[r2SCAN+D4] iodine trichloride (P-1, #2): cell volume V = 244.2 Å³, number of formula units Z = 2, volume per atom = 30.53 Å³
[SOGGA] L10 VIr: cell volume V = 26.72 Å³, number of formula units Z = 1
[r2SCAN+rVV10] K3SbSe3S (R3c, #161): cell volume V (hexagonal axes, 48 atoms) = 1475 Å³
[PBE] Y2Ni2Sn (Immm, #71): cell volume V = 201.7 Å³, number of atoms in the cell = 10
[PBEsol] CuAg2In (I4/mmm): cell volume V = 131.3 Å³, number of atoms in the cell = 8
[PBE] Ta7Co3B8 (P6/mmm): cell volume V = 195.3 Å³, number of formula units Z = 1, volume per atom = 10.85 Å³
[rev-vdW-DF2] Sn2Te3 (R-3m, #166): cell volume V (hexagonal axes) = 475.1 Å³, number of atoms in the cell = 15, volume per atom = 31.67 Å³
[PBEsol+SOC] W (Im-3m): cell volume V (2 atoms) = 31.11 Å³
[r²SCAN] BiAl(BO3)2 (R-3, #148): cell volume V (hexagonal axes) = 305.7 Å³, number of atoms in the cell = 30
[r²SCAN] Ca2Si3 (Cmcm, #63): cell volume V = 435.4 Å³, number of formula units Z = 4
[r²SCAN] La2ScN3 (Cm): cell volume V = 2347 Å³, number of formula units Z = 24
[PBEsol] Sr2CuF8 (C2/m): cell volume V = 324.4 Å³, number of formula units Z = 2
[HSEsol] YbNi4Zn (F-43m, #216) (remark: doubtful): cell volume V = 315.3 Å³, number of formula units Z = 4
[PBEsol] WTiSi2 (Pmm2, #25): cell volume V (4 atoms) = 57.54 Å³
[SevenNet-0 (machine-learned potential)] ZnGaSnSb3 (Imm2, #44): cell volume V (Z = 2) = 384.1 Å³, volume per atom = 32.01 Å³
[PET-OMat-S (machine-learned potential)] ScInGeAl (P-1, #2): cell volume V (Z = 1) = 78.57 Å³